{"compound": "hexagonal CuNi4Y", "space_group": "No. 187", "method": "DFT (PBEsol)", "volume [Å3/atom]": 13.2}